First-principles data

crystal; symmetry; case; functional; remark; result
BaCaMgAs2; Cmc21; -; r2SCAN+rVV10; -; "density 4.18 g cm⁻³; formation energy with respect to competing phases -34 meV per atom; cohesion energy 3.79 eV per atom"
Ti4VIn3 intermetallic; No. 139; +3% uniaxial deformation along [100]; DFT-LDA; -; density of states within about 0.2 eV of the Fermi energy 0.669 states/eV per atom
Ti3Sn intermetallic; No. 63; (010) surface, Ti termination above Sn; r²SCAN; -; Ti magnetic moment (topmost sites, within atomic spheres) 0.64 Bohr magnetons
Ba2 Ca1 O6 Te1; -; film, in (110) orientation,, with a thickness of about 12 Å; SCAN+rVV10; -; E_vac − E_CBM 2.7 eV
calcium iron silicide (CaFe2Si2); No. 139; +1% uniaxial deformation along [100]; PET-OMat-S (machine-learned potential); without LO-TO splitting; ω_max(Γ) 397 cm^-1
Cl4 H1 Ir1; No. 15; -; r2SCAN+rVV10; -; "Ir 5d orbital occupancy per atom 7.4; occupied Ir 5d band center relative to the valence band maximum -2.40 eV; H 1s orbital occupancy per atom 0.5; occupied H 1s band center relative to the valence band maximum -6.83 eV; Cl 3p orbital occupancy per atom 5.3; occupied Cl 3p band center relative to the valence band maximum -3.64 eV"
sodium gallium chromium oxide (NaGaCr2O8); No. 12; -; r²SCAN; -; "mean Bader charge on sodium atoms 0.91 e; mean Bader charge on gallium atoms 2.09 e; mean Bader charge on chromium atoms 2.22 e; mean Bader charge on oxygen atoms -0.93 e"
copper zinc antimonide (Cu3Zn2Sb); No. 164; -; r²SCAN; -; "density of states within about 0.2 eV of the Fermi energy 0.306 states/eV per atom; intraband plasma frequency ωp (isotropic average) 8.291 eV; bare in-plane plasma frequency ωp,ab 7.581 eV; unscreened plasma frequency along c 9.556 eV; direction-averaged ρλ 8.213 10⁻¹⁶ Ω m²; ρλ figure of merit for basal-plane transport 9.590 10⁻¹⁶ Ω m²"
zinc-blende GaN; No. 216; vanadium incorporated on the Ga sublattice, 1 in every 16 substituted; r²SCAN; -; "net spin magnetization integrated over the cell 2 Bohr magnetons; maximum local spin moment 1.581 Bohr magnetons"
Ti3LiAl2 intermetallic; No. 65; at the lattice parameters of Ti3ZnAl2; GGA-PBEsol; -; "density of states within about 0.2 eV of the Fermi energy 1.069 states/eV per atom; intraband plasma frequency ωp (isotropic average) 4.021 eV; direction-averaged ρλ 10.40 10⁻¹⁶ Ω m²"
MgAl2Se4(0001)/cubic carbon(111) stack; -; -; r2SCAN+rVV10; -; d_min (film–substrate) 2.03 Å
ScNiCu intermetallic; No. 63; -; HSE03; -; density of states within about 0.2 eV of the Fermi energy 0.545 states/eV per atom
barium lanthanum copper oxide (Ba2LaCu3O7); No. 47; -; r²SCAN; -; maximum local spin magnetic moment μ_spin within a sphere 0.43 Bohr magnetons
potassium strontium neptunium oxide (K3Sr2NpO6); No. 12; -; r²SCAN; -; Np magnetic moment 1.85 Bohr magnetons
rubidium sodium cobalt oxide (Rb2Na4Co2O5); No. 136; -; r2SCAN+U; -; magnetization M 0.0 μ_B/atom
thallium lanthanum silver sulfide (TlLa2AgS4); No. 63; -; r2SCAN+rVV10; -; "EFG tensor eigenvalue Vzz for Tl 7.60 ×10²¹ V/m²; electric field gradient asymmetry η at the thallium nucleus 0.00; EFG tensor eigenvalue Vzz for Ag -1.54 ×10²¹ V/m²; electric field gradient asymmetry η at the silver nucleus 0.34; EFG tensor eigenvalue Vzz for La 3.06 ×10²¹ V/m²; electric field gradient asymmetry η at the lanthanum nucleus 0.55"
Sr3Mg2Ag4 intermetallic; No. 12; -; r²SCAN; -; maximum ρλ over the transport axes 22.7 ×10⁻¹⁶ Ω m²
Ta5Nb4Fe intermetallic; No. 123; (110) surface, Ta5Nb4Fe termination above Ta5Nb4Fe; r²SCAN; -; Fe magnetic moment (topmost sites, within atomic spheres) 2.24 Bohr magnetons
strontium indium iodide (SrInI3); No. 63; -; r2SCAN+rVV10; -; effective mass of electrons 0.57 m_e
Ti2AlSn3; Amm2; -; r²SCAN; -; "Ti-3d N(EF) per eV per Ti atom 0.86; Al-3p N(EF) per eV per Al atom 0.14; Sn-5s N(EF) per eV per Sn atom 0.014; Sn-5p N(EF) per eV per Sn atom 0.092"
cobalt nickel silicide (CoNi2Si6); No. 12; (100) surface, 7.6 Å thick; DFT-LDA; doubtful: it includes the strain energy of another functional's geometry; surface energy per unit area 1.8 J/m²
AsS2; P-1; -; r2SCAN+rVV10; -; "mean Bader charge on arsenic atoms 0.91 e; mean Bader charge on sulfur atoms -0.46 e"
Ti6In2N; -; (111) film, about 10 Å thick (on the ordered crystal's own axes), with Al for the outermost In; HSE; -; magnetization M 0.5 μ_B/atom
TaZn intermetallic; No. 67; -; r²SCAN; -; "optical absorption per unit volume of a small spherical particle in water between 400 and 700 nm 13 μm²/μm³; optical absorption per unit volume of a small spherical particle in water between 700 and 1350 nm 4.9 μm²/μm³"